## SiO2 in Ima2
PET-OMat-S (machine-learned potential) results
unit cell volume: 442.4 Å³
number of formula units Z: 8

## CuRh2 in I4/mmm
HSE results
unit cell volume: 79.03 Å³
number of formula units Z: 2

## Tl2PbBi in P4/mmm
r²SCAN results
unit cell volume (Z = 1): 124.5 Å³

## Y2AgSn3 in Fmmm
r²SCAN results
conventional cell volume (Z = 8): 1193 Å³
volume per atom: 24.86 Å³

## ErAlP2O8 in I-4m2
SevenNet-0 (machine-learned potential) results
unit cell volume (Z = 2): 257.8 Å³

## TiPtSi in Pnma
GGA-PBEsol results
unit cell volume (12 atoms): 174.5 Å³

## La4As3S in R-3m
r2SCAN+rVV10 results
unit cell volume (hexagonal axes): 681.1 Å³
number of formula units Z: 3

## SrNpIrO6 in P-31c
r2SCAN+U results
unit cell volume: 270.2 Å³
number of formula units Z: 2

## GeSi9C2 in P3m1
GFN1-xTB (tight binding) results
volume of the unit cell: 224.2 Å³
number of formula units Z: 1

## NiAuSn8Sb10 in Cmmm
GGA-PBEsol results
cell volume V: 1063 Å³
number of atoms in the cell: 40

## Lu11Y12PdO24(O2)12 in Cm
r²SCAN results
unit cell volume (Z = 2): 1797 Å³

## LaIr3B2 in P6/mmm
PET-MAD-S 1.6 (machine-learned potential) results
unit cell volume: 82.74 Å³
number of atoms in the cell: 6

## Pd6Sb2As in P-62m
r²SCAN results
volume of the conventional unit cell (9 atoms): 153.3 Å³

## LiGaO2 (lithium gallium oxide) in P4_12_12
GGA-PBEsol results
conventional cell volume (16 atoms): 179.2 Å³

## GaZr3N2 in P6_3/mmc
r²SCAN results
unit cell volume: 176.5 Å³
number of atoms in the cell: 12
volume per atom: 14.71 Å³

## IrCoGe2 in Fm-3m
PET-OMat-S (machine-learned potential) results
unit-cell volume: 225.2 Å³
number of formula units Z: 4
volume per atom: 14.08 Å³

## C16H10HgN4O2 in P-1
r2SCAN+D3(BJ) results
unit-cell volume: 336.7 Å³
number of atoms in the cell: 33

## TiMoN in R3m
SevenNet-0 (machine-learned potential) results
unit cell volume (hexagonal axes): 105.5 Å³
number of formula units Z: 3
volume per atom: 11.72 Å³

## AgLu2Ge2 in P4/mbm
GGA-PBE results
cell volume: 207.5 Å³
number of formula units Z: 2

## Au2Cu3 in R-3m
MACE-MPA-0 (machine-learned potential) results
volume of the conventional unit cell (hexagonal axes): 231.6 Å³
number of formula units Z: 3
volume per atom: 15.44 Å³

## Mg4P10Te in F-43m
r²SCAN results
unit cell volume: 1439 Å³
number of atoms in the cell: 60

## Hf3Zr2Mn in Cmmm
GGA-PBEsol results
volume of the unit cell: 237.6 Å³
number of atoms in the cell: 12

## Mn2Ru2Rh2SiGe in P-4m2
GGA-PBEsol results
unit-cell volume: 103.7 Å³
number of atoms in the cell: 8
volume per atom: 12.96 Å³

## Zr7Se12S2 in P-3
r2SCAN+rVV10 results
unit cell volume: 529.4 Å³
number of formula units Z: 1